Crystal	Symmetry	Functional	Result
Y5In3Al	P63/mcm	r2SCAN	number of electrons in occupied 3p states per Al atom 2.0; DOS-weighted average of E − E_F over occupied Al 3p states -2.02 eV
Fe3B7O13I boracite	F-43c	r²SCAN+U	number of electrons in occupied 5p states per I atom 5.5; centroid of the occupied I 5p PDOS (E_VBM = 0) -2.11 eV
C12H13F3N2O5	P1	r²SCAN+rVV10	number of electrons in occupied 2p states per N atom 3.7; centroid of the occupied N 2p PDOS (E_VBM = 0) -6.84 eV; number of electrons in occupied 2p states per F atom 5.1; centroid of the occupied F 2p PDOS (E_VBM = 0) -6.53 eV
CaZn17Al	R3m	r2SCAN	number of electrons in occupied 3d states per Zn atom 10; DOS-weighted average of E − E_F over occupied Zn 3d states -7.84 eV; number of electrons in occupied 3p states per Al atom 3.2; DOS-weighted average of E − E_F over occupied Al 3p states -3.40 eV
NaAg2Bi3S6	C2/m	r2SCAN	number of electrons in occupied 4d states per Ag atom 9.9; centroid of the occupied Ag 4d PDOS (E_VBM = 0) -3.15 eV; number of electrons in occupied 6s states per Bi atom 2.0; centroid of the occupied Bi 6s PDOS (E_VBM = 0) -10.33 eV; number of electrons in occupied 6p states per Bi atom 2.2; number of electrons in occupied 3p states per S atom 4.8
Sr4Pt9Al13	P-6m2	r2SCAN	number of electrons in occupied 5d states per Pt atom 9.1; DOS-weighted average of E − E_F over occupied Pt 5d states -3.91 eV; number of electrons in occupied 3p states per Al atom 2.2; DOS-weighted average of E − E_F over occupied Al 3p states -3.56 eV
C22H18CuN2O18Yb2	P-1	r²SCAN+rVV10	number of electrons in occupied 2p states per N atom 3.4; centroid of the occupied N 2p PDOS (E_VBM = 0) -5.21 eV; number of electrons in occupied 1s states per H atom 0.6; centroid of the occupied H 1s PDOS (E_VBM = 0) -5.80 eV; number of electrons in occupied 5d states per Yb atom 1.1; centroid of the occupied Yb 5d PDOS (E_VBM = 0) -4.82 eV
La3Rh2Ga4	C2/m	r2SCAN	number of electrons in occupied 5d states per La atom 2.1; DOS-weighted average of E − E_F over occupied La 5d states -2.24 eV; number of electrons in occupied 4f states per La atom 0.2; DOS-weighted average of E − E_F over occupied La 4f states -1.54 eV; number of electrons in occupied 4d states per Rh atom 8.3; DOS-weighted average of E − E_F over occupied Rh 4d states -2.59 eV